Calculated properties

compound	symmetry	theory	result
orthorhombic Y-Sc compound YSc	Pnma	r2SCAN meta-GGA	saturation magnetization 0.27 T; electron spin polarisation at εF -9 %
triclinic CsCuInP6O18	P-1	r2SCAN+U	saturation magnetization 0.029 T
monoclinic nickel manganese bromide (NiMn5Br12)	C2/m	r2SCAN+U+rVV10	saturation magnetization 0.32 T
monoclinic zirconium cobalt silicide (Zr4Co3Si)	Pm	r2SCAN meta-GGA	saturation magnetization 0.048 T; electron spin polarisation at εF -9 %